Computed values

crystal & space group & functional & result \\
\hline
Ba3YSn2O9 & P-3m1 & r²SCAN & second-order elastic constant C11 232 GPa; second-order elastic constant C12 85.4 GPa; second-order elastic constant C13 95.1 GPa; second-order elastic constant C33 222 GPa; second-order elastic constant C44 84.2 GPa; second-order elastic constant C14 -13.0 GPa \\
monoclinic Sn₆P₂Se₃S & C2/m & r2SCAN+rVV10 & second-order elastic constant C44 48.5 GPa; second-order elastic constant C55 26.1 GPa; second-order elastic constant C66 19.3 GPa; second-order elastic constant C15 13.3 GPa; second-order elastic constant C25 -10.2 GPa; second-order elastic constant C35 -9.1 GPa \\
Mg2Pt9Bi & P4/mmm & r²SCAN & second-order elastic constant C11 278 GPa; second-order elastic constant C12 167 GPa; second-order elastic constant C13 158 GPa; second-order elastic constant C33 266 GPa; second-order elastic constant C44 65.2 GPa; second-order elastic constant C66 96.6 GPa \\
Rh2Ir2Cu & P-3m1 & r²SCAN & second-order elastic constant C11 505 GPa; second-order elastic constant C12 180 GPa; second-order elastic constant C13 171 GPa; second-order elastic constant C33 470 GPa; second-order elastic constant C44 93.9 GPa; second-order elastic constant C14 -13.7 GPa \\
X1-erbium monosilicate & - & r²SCAN & second-order elastic constant C11 245 GPa; second-order elastic constant C12 126 GPa; second-order elastic constant C13 63.4 GPa; second-order elastic constant C22 276 GPa; second-order elastic constant C23 122 GPa; second-order elastic constant C33 244 GPa \\
double perovskite Ba₂CaMoO₆ & - & r²SCAN & second-order elastic constant C11 241 GPa; second-order elastic constant C12 64.2 GPa; second-order elastic constant C44 57.7 GPa \\
cubic HfAl₇ & Fm3̄m & r²SCAN & second-order elastic constant C11 140 GPa; second-order elastic constant C12 80.2 GPa; second-order elastic constant C44 42.4 GPa \\
monoclinic AlAsSe₄ & C2/c & r2SCAN+rVV10 & second-order elastic constant C44 3.4 GPa; second-order elastic constant C55 2.8 GPa; second-order elastic constant C66 3.2 GPa; second-order elastic constant C15 3.3 GPa; second-order elastic constant C25 -0.2 GPa; second-order elastic constant C35 -1.9 GPa \\
hexagonal Ti₄SiC₂S & P6̄m2 & r²SCAN & second-order elastic constant C11 335 GPa; second-order elastic constant C12 88.5 GPa; second-order elastic constant C13 103 GPa; second-order elastic constant C33 358 GPa; second-order elastic constant C44 156 GPa \\
YS2 & P21/c & r²SCAN & second-order elastic constant C46 2.0 GPa \\
NiRuSi2 & P21 & r²SCAN & second-order elastic constant C11 367 GPa; second-order elastic constant C12 174 GPa; second-order elastic constant C13 157 GPa; second-order elastic constant C22 350 GPa; second-order elastic constant C23 173 GPa; second-order elastic constant C33 351 GPa \\
tetragonal La₅In₄Ga & P4/mmm & r²SCAN & second-order elastic constant C11 66.4 GPa; second-order elastic constant C12 42.8 GPa; second-order elastic constant C13 47.6 GPa; second-order elastic constant C33 62.6 GPa; second-order elastic constant C44 39.3 GPa; second-order elastic constant C66 41.8 GPa \\